When LaSn [Cmcm] is calculated with DFT (r2SCAN), the cell volume V is 258.2 Å³ and the number of atoms in the cell is 8.

We ran DFT (r2SCAN) on Ra₂EuMoO₆ [Fm3̄m] and found that its cell volume V (Z = 4) is 636.4 Å³.

When Ag21Cu3Si7BO32 [R3] is calculated with DFT (r2SCAN), the cell volume V (hexagonal axes, Z = 3) is 2410 Å³.

We ran DFT (r2SCAN) on TaNbN₂ [P6̄] and found that its cell volume V is 136.7 Å³, its number of atoms in the cell is 12 and its volume per atom is 11.39 Å³.